Simulation summary

[PBEsol] WSi (Pm-3m): D_calc = 12.64 g/cc, mean nearest-neighbor separation = 2.625 angstrom, a-axis lattice constant = 3.031 angstrom, avg. NN distance at the Si site (8 neighbors) = 2.625 angstrom
[r2SCAN] Th2H2Se (P-3m1): D_calc = 9.62 g/cc, cohesion energy = 4.80 eV per atom, total density of states (TDOS) at E_F = 0.475 per eV per atom
[r2SCAN] potassium tetrafluoroaluminate (P-62m): D_calc = 2.87 g/cc, signed distance to the hull of all other phases (positive above) = 22 meV/atom, cohesion energy = 4.96 eV per atom
[PBEsol] WTaNb2C4 (tungsten tantalum niobium carbide) (P4/mmm): D_calc = 11.53 g/cc, mean nearest-neighbor separation = 2.209 angstrom, a-axis lattice constant = 4.419 angstrom, lattice parameter c = 4.418 angstrom, avg. NN distance at the W site (6 neighbors) = 2.209 angstrom
[r2SCAN+rVV10] CrVO4-type titanium(III) phosphate: D_calc = 3.60 g/cc, signed distance to the hull of all other phases (positive above) = 16 meV/atom, cohesion energy = 6.14 eV per atom
[r2SCAN] TlV2O5 (thallium vanadium oxide) (Cc): D_calc = 4.91 g/cc, signed distance to the hull of all other phases (positive above) = 37 meV/atom, cohesion energy = 5.48 eV per atom
[r2SCAN] Sr2RuTcO6 (Cmcm): D_calc = 6.37 g/cc, signed distance to the hull of all other phases (positive above) = 11 meV/atom, cohesion energy = 5.55 eV per atom
[r2SCAN] CsNpO4 (P21/c): D_calc = 6.37 g/cc, cohesion energy = 5.36 eV per atom